Task: estimate the hybrid DFT (HSE06) result for a neutral Ga vacancy (site 2 of 4) in intermetallic Y2AgGa9 in P4/mmm (supercell size: 24 atoms).
Answer: density of states within about 0.4 eV of the Fermi level 0.318 states/eV per atom

Q: What does r²SCAN with HSE06 band edges give for a Ca vacancy in CaSe2O5 (calcium pyroselenite) in Pbca (at the allowed chemical potentials that minimize its formation energy)?
A: The formation energy with Fermi level in mid gap is 1.41 eV.